Formula; Space group; Method; Remark; Result
BaZnOTe; Cmcm, orthorhombic; HSEsol; -; "volume of the unit cell 363.4 Å³; number of atoms in the cell 16; volume per atom 22.71 Å³"
Cd2Bi2O7; C2/m, monoclinic; DFT-PBEsol; doubtful: it relaxed to a cell whose proportions differ from the given one's by over 8%; "volume of the unit cell 363.3 Å³; number of formula units Z 2"